First-principles data

Within r2SCAN+U shifted to the HSE06 gap, Mn$_3$O$_8$Sr$_2$ (C2/m) is found to have a refractive index at 589 nm (nearly perpendicular to the bc plane) of 2.14, a refractive index at 589 nm (at 3° from c) of 2.34 and a refractive index at 589 nm (along b) of 2.35.
C$_{13}$H$_9$Cu$_2$N$_3$O$_4$ (Pc) was studied in r2SCAN+rVV10, where its energy above hull equals 237 meV/atom, its cohesive energy equals 5.23 eV/atom and its density equals 2.11 g/cm³.
Negative charge carriers (e⁻) in As$_2$Be$_2$Ca (P-3m1) was studied in HSE06+SOC, where its highest power factor over relaxation time (300 K) equals 32 ×10¹⁰ W/(m K² s), its highest power factor over relaxation time (600 K) equals 69 ×10¹⁰ W/(m K² s) and its highest power factor over relaxation time (900 K) equals 100 ×10¹⁰ W/(m K² s).
Within DFT-r2SCAN, LaZrTiIr2 (I-4m2) is found to have an elastic constant (C11) of 182 GPa, an elastic constant (C12) of 119 GPa, an elastic constant (C13) of 111 GPa, an elastic constant (C33) of 182 GPa, an elastic constant (C44) of 22.3 GPa and an elastic constant (C66) of 46.9 GPa.
Ge3Si3As (Pnma) was studied in DFT-r2SCAN, where its magnetic moment equals 0.00 μB/atom.
Within r2SCAN+U and HSE06, CrGeO$_6$Sn (P4$_2$nm) is found to have a static dielectric constant of 24.3.
PdPt$_2$Sb (P4/mmm) was studied in DFT-r2SCAN, where its mean Bader charge (Pt) equals -0.41 e, its mean Bader charge (Pd) equals -0.08 e and its mean Bader charge (Sb) equals 0.89 e.
the (010) BeCN$_2$ surface (Amm2) was studied in r2SCAN+rVV10, where its surface ionization energy equals 4.93 eV.
Within DFT-HSE06, Ce5Gd2O13 (R3m) is found to have a computed band gap of 2.75 eV.
ZnH$_4$C$_4$O$_4$ (C2/c) was studied in DFT-r2SCAN, where its highest polar longitudinal frequency equals 3096 cm-1.
Within DFT-r2SCAN, filled skutterudite Fe$_4$Sb$_{12}$Sr is found to have a density of 7.50 g/cm³.
Ni$_4$Rh$_3$Zn (I4/mmm) was studied in r2SCAN+SOC, where its orbital moments (spins along c, Ni) equals 0.059 μB and its orbital moments (spins along a, Ni) equals 0.049 μB.
the (01-11) AuNiSn$_2$ surface (P-3m1) (spin-unpolarized) was studied in DFT (LDA), where its surface energy equals 1.25 J/m2.
Within DFT-r2SCAN, 2H-AgAlO$_2$ is found to have an onset of strong absorption (10 per μm) of 3.375 eV, a reflectance at 589 nm of 17.62 %, a refractive index at 589 nm of 2.446, an extinction coefficient at 589 nm of 0.000, a refractive index at 193 nm of 0.865 and an extinction coefficient at 193 nm of 1.143.
A nickel-on-platinum substitution (NiPt) (site 1 of 2) in Cu$_3$Pt$_4$ (I4/mmm) (sublattice concentration 1/20) was studied in DFT-r2SCAN, where its density of states within about 0.4 eV of the Fermi level equals 0.933 states/eV per atom.
C$_6$FeN$_6$Si$_2$ (P-3m1) was studied in HSE06+BSE, where its energy of the lowest bright exciton equals 3.535 eV and its refractive index at 589 nm with excitons equals 2.201.
Electrons in stannite Cu2CdSnSe4 (I-42m) was studied in r2SCAN+SOC (remark: The undoped crystal's own electrons and holes change the coefficient by 10 μV/K or more up to 10¹⁸ per cm³ at 300 K, up to 10¹⁹ at 600 K and up to 10¹⁹ at 900 K, and the second set's often at heavier doping and lower temperature too. Those values hang on the gap, and on giving electrons and holes the same relaxation time. r2SCAN can close a real gap), where its highest power factor over relaxation time (300 K) equals 1.8 ×10¹⁰ W/(m K² s), its highest power factor over relaxation time (600 K) equals 7.2 ×10¹⁰ W/(m K² s) and its highest power factor over relaxation time (900 K) equals 15 ×10¹⁰ W/(m K² s).
Within DFT-PBEsol, ordered PbS$_{0.25}$Se$_{0.5}$Te$_{0.25}$ (R3m) (under an applied pressure of 6 GPa) is found to have a volume of 26.3 Å³/atom.
Sb$_2$Se$_2$Te (R-3m) (-3% uniaxial deformation along [11-20], cell otherwise fixed) was studied in PET-OMat-S+D3(BJ) (machine-learned potential), where its lowest optical phonon at the zone centre (negative if imaginary) equals 59.10 cm⁻¹.
Within r2SCAN+rVV10, melt-quenched amorphous Ge$_{46}$S$_{54}$ (at.%) (remark: a learned potential made the glass; this method failed its lab check; its conductivities tend to be low) is found to have a Allen-Feldman thermal conductivity at 300 K of 0.249 W/(m K) and a thermal diffusivity at 300 K of 0.161 mm²/s.
Within DFT-r2SCAN, Sc2GeSb (Cmcm) is found to have a density of 5.30 g/cm³, an energy above competing phases of 63 meV/atom, a cohesive energy of 4.56 eV/atom and a states at Fermi level of 0.33 per eV per atom.
ordered HgSn$_{0.5}$Si$_{0.25}$Ge$_{0.25}$As$_2$ (Amm2) was studied in BEEF-vdW (remark: doubtful: it includes the strain energy of another functional's geometry), where its energy of mixing from Hg2SnSiAs4 and Hg2SnGeAs4 in the I-42m structure equals 1.137 meV/atom.
Mg$_2$S$_8$TiY$_3$ (R-3m) was studied in DFT-r2SCAN, where its computed least direct gap equals 0.77 eV.
CuGaZr$_4$ (I422) was studied in DFT-r2SCAN, where its bulk modulus equals 113 GPa.
Within r2SCAN+U, monoclinic Mo$_9$O$_{26}$ (P2/c) is found to have a bulk modulus under hydrostatic pressure of 86 GPa and a highest vibration at Γ, without the longitudinal shift of 949 cm⁻¹.
As$_3$CrSr$_3$ (Cmce) was studied in r2SCAN+rVV10, where its magnetic moment equals 0.43 μB/atom.
Within DFT-r2SCAN, GeTiY (I4/mmm) is found to have a rms displacement at 298 K (Y, c) of 0.074 Å, a rms displacement at 298 K (Y, perpendicular to c) of 0.076 Å, a rms displacement at 298 K (Ti, c) of 0.071 Å, a rms displacement at 298 K (Ti, perpendicular to c) of 0.086 Å, a rms displacement at 298 K (Ge, c) of 0.077 Å and a rms displacement at 298 K (Ge, perpendicular to c) of 0.075 Å.
Ge$_3$La$_{10}$Sb$_3$ (P-62m) was studied in DFT-r2SCAN, where its nearest neighbours (La–Ge) equals 3.15 Å, its nearest neighbours (La–Sb) equals 3.20 Å and its nearest neighbours (La–La) equals 3.22 Å.
Within r2SCAN+rVV10, C$_{18}$H$_{12}$N$_2$NiS$_2$ (P2$_1$/c) is found to have a volume of 9.7 Å³/atom.
Sc2Au2Zn3 (C2/m) was studied in DFT-r2SCAN, where its formation energy equals -0.57 eV/atom.
B$_2$CdO$_6$Pb (R-3) was studied in SevenNet-0 (machine-learned potential), where its lowest optical phonon at the zone centre (negative if imaginary) equals 103.1 cm⁻¹.
Within DFT-r2SCAN, AlAuZr$_2$ (P4/mmm) (remark: metallic, and in good metals electrons carry most of the heat) is found to have a bulk over shear modulus of 2.86, a longitudinal sound speed of 4.53 km/s, a transverse sound speed of 2.21 km/s, a mean sound speed of 2.48 km/s, a Debye temperature of 276 K and a minimum lattice thermal conductivity of 0.69 W/(m K).